Computed values

crystal; space group; method; remark; result
CoRu3Ni3; No. 44; hybrid DFT (HSE06); doubtful: the cell isn't fully relaxed; cell volume V (14 atoms) 175.4 Å³
ZnGeAsP; No. 9; DFT (r2SCAN); -; "cell volume V 338.7 Å³; number of atoms in the cell 16"
CaAg8Te6; No. 148; r2SCAN+rVV10; -; "cell volume V (hexagonal axes) 1139 Å³; number of atoms in the cell 45; volume per atom 25.32 Å³"
CoAsP; No. 14; DFT (r2SCAN); -; "cell volume V (12 atoms) 169.4 Å³; volume per atom 14.12 Å³"
HfIr3; Pm-3m; DFT (r2SCAN); -; "cell volume V 61.25 Å³; number of atoms in the cell 4"
LaLuAl2O6; No. 123; hybrid DFT (HSE06); -; "cell volume V 102.7 Å³; number of atoms in the cell 10; volume per atom 10.27 Å³"
scheelite-type europium(II) tungstate; -; DFT (r2SCAN); -; "cell volume V (Z = 4) 339.6 Å³; volume per atom 14.15 Å³"
NiCu2Al; No. 119; DFT-PBEsol; -; cell volume V (Z = 2) 92.45 Å³
Ta4AsP3; Cm; DFT (r2SCAN); -; "cell volume V 258.5 Å³; number of formula units Z 2"
BaSr3Sn4O12; No. 25; rigid-ion Morse (force field); -; "cell volume V 272.0 Å³; number of atoms in the cell 20; volume per atom 13.60 Å³"
FeTi4Sn3O16; No. 65; r2SCAN+U; -; "cell volume V 530.4 Å³; number of atoms in the cell 48"
MgMnSe2; No. 17; DFT (r2SCAN); -; cell volume V (16 atoms) 324.2 Å³